| crystal | space group | method | result |
|---|---|---|---|
| Sr2Cu(PO4)2 | C2/m | r²SCAN | root mean square displacement (RMSD) of Sr along the crystallographic a axis at 298 K 0.083 Å; rms displacement of Sr along the b axis at 298 K 0.095 Å; u_rms,∥c(Sr, 298 K) 0.090 Å; root mean square displacement (RMSD) of Cu along the crystallographic a axis at 298 K 0.078 Å; rms displacement of Cu along the b axis at 298 K 0.069 Å; u_rms,∥c(Cu, 298 K) 0.097 Å |
| AgCuNiSn | Ama2 | TASK | electronic density of states near the Fermi level (within about 0.2 eV) 0.359 states/eV per atom |